DFT results

* Nb4InC2Bi [P-6m2]: r²SCAN field gradient Vzz (Bi) -39.2 ×10²¹ V/m², field gradient's asymmetry (Bi) 0.00, quadrupole coupling size (Bi) 400 MHz, highest NQR line (Bi) 66.6 MHz
* CoF3 (cobalt trifluoride) [No. 15]: r²SCAN+U and HSE06 static dielectric constant 8